Computed values

r2SCAN+rVV10 shifted to the HSE06 gap predicts that Ba9La2S12 in C2/m, No. 12 has a refractive index at long wavelengths of 2.14, an electronic permittivity of 4.58, a refractive index at 589 nm of 2.24, a birefringence at long wavelengths of 0.007, a birefringence at 589 nm of 0.010 and a Abbe number of 14.
r2SCAN+U shifted to the HSE06 gap gives MgCo3FeO8 in C2/m a refractive index at long wavelengths of 2.43, an electronic permittivity of 5.92, a refractive index at 589 nm of 2.69, a birefringence at long wavelengths of 0.459 and an onset of direct absorption at 1 per μm of 2.34 eV.
r2SCAN+rVV10 shifted to the HSE06 gap predicts that Tl4PaS4 in C2/m has a refractive index at long wavelengths of 2.72, an electronic permittivity of 7.41, a refractive index at 589 nm of 2.78, a birefringence at long wavelengths of 0.009, a birefringence at 589 nm of 0.111 and an onset of direct absorption at 1 per μm of 1.60 eV.
r2SCAN+rVV10 shifted to the HSE06 gap predicts that Mo2S4Se2W in P-6m2, No. 187 has a refractive index at long wavelengths of 3.45, an electronic permittivity of 11.9, a refractive index at 589 nm of 4.21, a birefringence at long wavelengths of 0.782, a birefringence at 589 nm of 1.454 and an onset of direct absorption at 1 per μm of 1.89 eV.